compound & space group & functional & cell volume (Z = 2) [Å³] \\
\hline
Fe$_5$CoGa$_2$ & Pbam & PBEsol & 185.3 \\